Computed values

At the vdW-DF-C09 level, hexagonal CsKPdSi2 (P-6m2) shows a shear modulus (Hill average) of 8.18 GPa, a Young's modulus (Hill average) of 21.85 GPa and a Poisson's ratio (Hill average) of 0.335.
At the PET-MAD-S 1.6 (machine-learned potential) level, monoclinic Y2C3N6 (C2/m) shows a shear modulus (Hill average) of 44.46 GPa, a Young's modulus (Hill average) of 116.5 GPa, a Poisson's ratio (Hill average) of 0.311, a longitudinal speed of sound in a polycrystal of 6.786 km/s, a transverse speed of sound in a polycrystal of 3.556 km/s and an elastic Debye temperature of 506.4 K.
At the PBEsol level, W5Ru3 (P-4m2) shows a shear modulus (Hill average) of 121.3 GPa, a Young's modulus (Hill average) of 323.6 GPa, an elastic constant C11 of 593.7 GPa, an elastic constant C12 of 176.2 GPa, an elastic constant C13 of 199.8 GPa and an elastic constant C33 of 583.2 GPa.
According to SevenNet-0 (machine-learned potential), Ti4NbCo5 (P4/mmm) has a shear modulus (Hill average) of 18.12 GPa, a Young's modulus (Hill average) of 52.43 GPa, an elastic constant C11 of 174.2 GPa, an elastic constant C12 of 159.5 GPa, an elastic constant C13 of 159.4 GPa and an elastic constant C33 of 183.8 GPa.
According to PET-MAD-S 1.6 (machine-learned potential), In2AlP2As (Cm) has a shear modulus (Hill average) of 33.95 GPa, a Young's modulus (Hill average) of 86.88 GPa, a Poisson's ratio (Hill average) of 0.280, a Vickers hardness (empirical estimate) of 5.126 GPa, a longitudinal speed of sound in a polycrystal of 5.012 km/s and a transverse speed of sound in a polycrystal of 2.772 km/s.
According to vdW-DF-cx, rhombohedral K2RbBiF6 (R3) has a shear modulus (Hill average) of 10.17 GPa, a Young's modulus (Hill average) of 27.62 GPa, an elastic constant C11 of 59.72 GPa, an elastic constant C12 of 36.91 GPa, an elastic constant C13 of 24.13 GPa and an elastic constant C33 of 30.90 GPa.
At the MACE-MPA-0 (machine-learned potential) level, trigonal SrInSnH (P3m1) shows a shear modulus (Hill average) of 21.68 GPa, a Young's modulus (Hill average) of 54.52 GPa, an elastic constant C11 of 79.04 GPa, an elastic constant C12 of 34.28 GPa, an elastic constant C13 of 21.64 GPa and an elastic constant C33 of 43.79 GPa.
According to PET-OMat-S (machine-learned potential), cubic nickel diphosphide has a shear modulus (Hill average) of 87.92 GPa, a Young's modulus (Hill average) of 218.8 GPa, an elastic constant C11 of 308.4 GPa, an elastic constant C12 of 59.45 GPa, an elastic constant C44 of 69.45 GPa and a Poisson's ratio (Hill average) of 0.244.
At the MACE-MPA-0 (machine-learned potential) level, tetragonal Nb2Rh2In (I4/mmm) shows a shear modulus (Hill average) of 33.19 GPa, a Young's modulus (Hill average) of 91.08 GPa, an elastic constant C11 of 183.5 GPa, an elastic constant C12 of 156.8 GPa, an elastic constant C13 of 113.0 GPa and an elastic constant C33 of 102.4 GPa.
According to EAM (force field), FePt6Cu (P4/mmm) has a shear modulus (Hill average) of 76.69 GPa, a Young's modulus (Hill average) of 210.1 GPa, an elastic constant C11 of 337.8 GPa, an elastic constant C12 of 234.3 GPa, an elastic constant C13 of 234.1 GPa and an elastic constant C33 of 337.4 GPa.
At the MACE-MPA-0 (machine-learned potential) level, rhombohedral MnGe3Te4 (R-3m) shows a shear modulus (Hill average) of 26.92 GPa, a Young's modulus (Hill average) of 68.31 GPa, an elastic constant C11 of 81.01 GPa, an elastic constant C12 of 26.18 GPa, an elastic constant C13 of 38.49 GPa and an elastic constant C33 of 74.87 GPa.
At the PET-MAD-S 1.6 (machine-learned potential) level, tetragonal In2Ga3As4Sb (I-4m2) shows a shear modulus (Hill average) of 30.55 GPa, a Young's modulus (Hill average) of 77.65 GPa, an elastic constant C11 of 102.4 GPa, an elastic constant C12 of 24.44 GPa, an elastic constant C13 of 41.70 GPa and an elastic constant C33 of 87.56 GPa.
According to PET-OMat-S (machine-learned potential), rhombohedral aluminium monoxycarbide (R-3m) has a shear modulus (Hill average) of 118.8 GPa, a Young's modulus (Hill average) of 293.1 GPa, an elastic constant C11 of 354.9 GPa, an elastic constant C12 of 106.6 GPa, an elastic constant C13 of 84.80 GPa and an elastic constant C33 of 385.7 GPa.
At the PET-OMAD-S (machine-learned potential) level, monoclinic CuGe2As3 (Cc) shows a shear modulus (Hill average) of 31.46 GPa, a Young's modulus (Hill average) of 81.79 GPa, a Poisson's ratio (Hill average) of 0.300, a longitudinal speed of sound in a polycrystal of 4.474 km/s, a transverse speed of sound in a polycrystal of 2.392 km/s and an elastic Debye temperature of 284.6 K.
According to PBEsol, orthorhombic Ga2BiSbO8 (Immm) (on the lattice of In2BiSbO8) has a shear modulus (Hill average) of 50.16 GPa, a Young's modulus (Hill average) of 122.8 GPa, a Poisson's ratio (Hill average) of 0.224, a longitudinal speed of sound in a polycrystal of 4.691 km/s, a transverse speed of sound in a polycrystal of 2.798 km/s and an elastic Debye temperature of 392.9 K.
According to PET-MAD-S 1.6 (machine-learned potential), Ca4Te3O (Pm-3m) has a shear modulus (Hill average) of 30.90 GPa, a Young's modulus (Hill average) of 75.20 GPa, a highest zone-centre vibration of the computed cell of 231.1 cm⁻¹, a Poisson's ratio (Hill average) of 0.217, a longitudinal speed of sound in a polycrystal of 4.608 km/s and a transverse speed of sound in a polycrystal of 2.771 km/s.
According to PET-OMat-S (machine-learned potential), hexagonal Hf4AgN2S (P-6m2) has a shear modulus (Hill average) of 78.18 GPa, a Young's modulus (Hill average) of 200.1 GPa, an elastic constant C11 of 257.1 GPa, an elastic constant C12 of 85.52 GPa, an elastic constant C13 of 109.5 GPa and an elastic constant C33 of 240.0 GPa.
According to PET-OMat-S (machine-learned potential), Sn3Pb3SeSTe4 (P1) (2 + 2 superlattice) has a shear modulus (Hill average) of 14.64 GPa, a Young's modulus (Hill average) of 38.00 GPa, a Poisson's ratio (Hill average) of 0.298, a longitudinal speed of sound in a polycrystal of 2.730 km/s, a transverse speed of sound in a polycrystal of 1.465 km/s and an elastic Debye temperature of 152.7 K.
According to MACE-MPA-0 (machine-learned potential), triclinic Co3Pt6NiPd2 (P-1) has a shear modulus (Hill average) of 86.57 GPa, a Young's modulus (Hill average) of 229.9 GPa, a highest zone-centre vibration of the computed cell of 221.9 cm⁻¹, a Poisson's ratio (Hill average) of 0.328, a longitudinal speed of sound in a polycrystal of 4.654 km/s and a transverse speed of sound in a polycrystal of 2.355 km/s.
According to PET-OMat-S (machine-learned potential), cubic ReW3O12 (Im-3m) has a shear modulus (Hill average) of 137.3 GPa, a Young's modulus (Hill average) of 341.2 GPa, an elastic constant C11 of 589.6 GPa, an elastic constant C12 of 36.04 GPa, an elastic constant C44 of 82.36 GPa and a Poisson's ratio (Hill average) of 0.242.
According to PET-OMat-S (machine-learned potential), monoclinic FePtSb6 (C2/m) has a shear modulus (Hill average) of 51.58 GPa, a Young's modulus (Hill average) of 128.7 GPa, a Poisson's ratio (Hill average) of 0.248, a longitudinal speed of sound in a polycrystal of 4.361 km/s, a transverse speed of sound in a polycrystal of 2.525 km/s and an elastic Debye temperature of 284.7 K.
At the PET-OMAD-S (machine-learned potential) level, CsKMgSe2 (I-4m2) shows a shear modulus (Hill average) of 4.27 GPa, a Young's modulus (Hill average) of 11.69 GPa, an elastic constant C11 of 27.93 GPa, an elastic constant C12 of 18.89 GPa, an elastic constant C13 of 7.09 GPa and an elastic constant C33 of 19.27 GPa.
According to MACE-MPA-0 (machine-learned potential), tetragonal BAl4Sb5 (I-4) has a shear modulus (Hill average) of 23.81 GPa, a Young's modulus (Hill average) of 62.80 GPa, an elastic constant C11 of 83.14 GPa, an elastic constant C12 of 40.79 GPa, an elastic constant C13 of 47.66 GPa and an elastic constant C33 of 81.32 GPa.
At the SevenNet-0 (machine-learned potential) level, Rb2ScSbTe4 (P2/m) shows a shear modulus (Hill average) of 12.04 GPa, a Young's modulus (Hill average) of 31.45 GPa, a Poisson's ratio (Hill average) of 0.306, a longitudinal speed of sound in a polycrystal of 3.000 km/s, a transverse speed of sound in a polycrystal of 1.585 km/s and an elastic Debye temperature of 158.7 K.